{"formula": "ZrTaC2", "sg": "P4/mmm", "xc": "GGA-PBEsol", "remark": "doubtful", "D(E) averaged from about 0.4 eV below to about 0.4 eV above EF [states/eV per atom]": 0.286, "formation energy referenced to the Fm-3m phases of ZrC and TaC [meV/atom]": -6.027}